First-principles data

HgBe3S3Te (R3m)
functional: SOGGA
heat of formation: -0.65 eV atom⁻¹

CsPbNpCl6 (Imma)
functional: r²SCAN+U
heat of formation: -1.97 eV atom⁻¹

CaMgCu intermetallic (I4mm, No. 107)
functional: DFT-LDA
heat of formation: -0.05 eV atom⁻¹

nickel chromium tungsten oxide Ni2CrWO8 (P2, No. 3)
functional: r²SCAN
heat of formation: -1.74 eV atom⁻¹

Mg2Ta2Ir3 intermetallic (R-3m, No. 166)
functional: r²SCAN
heat of formation: -0.56 eV atom⁻¹

CuCo3(PO4)4 (Pm)
functional: r²SCAN+U
heat of formation: -1.84 eV atom⁻¹

SnK2HBr5 (Cmc2_1, No. 36)
functional: r²SCAN+rVV10
heat of formation: -1.21 eV atom⁻¹

yttrium rhodium oxide YRhO3 (Pnma, No. 62)
functional: r²SCAN
heat of formation: -2.44 eV atom⁻¹

Li4AuTl3 (P4/mmm)
functional: r²SCAN
heat of formation: -0.32 eV atom⁻¹

Sr2GeO4 (Pna21)
functional: HSE
heat of formation: -2.58 eV atom⁻¹

C10H4Cl2N4Se4 (P2_1/c, No. 14)
functional: r²SCAN+D3(BJ)
heat of formation: 0.12 eV atom⁻¹

lithium nickel silicide Li2Ni5Si (Pbam, No. 55)
functional: r²SCAN
heat of formation: -0.19 eV atom⁻¹

rhodium antimonide Rh3Sb (P6_3/mmc, No. 194)
functional: r²SCAN
heat of formation: -0.22 eV atom⁻¹

calcium rhodium silicide Ca2Rh3Si5 (C2/c, No. 15)
functional: r²SCAN
heat of formation: -0.84 eV atom⁻¹

Rb2NaLaBr6 (P21/c)
functional: r²SCAN+rVV10
heat of formation: -2.08 eV atom⁻¹

Mg6Se4TeS (Cm, No. 8)
functional: vdW-DF2
remark: doubtful: it includes the strain energy of another functional's geometry
heat of formation: -1.40 eV atom⁻¹